[AMSET without the carriers' screening of phonons (r2SCAN's bands fitted to HSE06's, with spin-orbit coupling)] lanthanum(III) sulfide (Pnma, no. 62): polar optical phonon (POP) fraction of intrinsic hole scattering at 900 K = 97 %, thermoelectric power factor (PF) anisotropy ratio, best/worst axis, with hole doping optimized for the best axis (AMSET, T = 900 K) = 2.0, peak thermoelectric power factor (PF) for holes along the most favorable axis calculated with AMSET at 900 K = 5.6 μW/(cm K²), AMSET-predicted p-type electrical conductivity at a carrier density of 10¹⁹ cm⁻³ and T = 900 K = 2 S/cm, μh (p = 10¹⁹ cm⁻³, 900 K, AMSET) = 1 cm²/(V s)